DFT results

Rh2In2Sn (P-3m1), (10-10) surface, 11.5 Å film by PBEsol => workfunction 4.52 eV
LiZrBi (P4/nmm, no. 129) by r²SCAN => lowest q = 0 optical phonon frequency ν<sub>opt</sub> (minus sign if imaginary) 68.86 1/cm
C<sub>4</sub>H<sub>3</sub>CuI<sub>2</sub>N<sub>2</sub> (P2<sub>1</sub>2<sub>1</sub>2<sub>1</sub>, no. 19) by r2SCAN + SOC => r2SCAN E<sub>g</sub> w/ SOC 1.05 eV
B3 beryllium selenide by r2SCAN+D3(BJ) => unit cell dimension a 5.138 Å, crystallographic density D<sub>x</sub> 4.309 g cm⁻³, average distance from each atom to its closest neighbor 2.225 Å, closest interatomic contact involving beryllium 2.225 Å; vs experiment: a = 5.139 Å (sphalerite, 298 K), density 4.315 g/cm³ (sphalerite)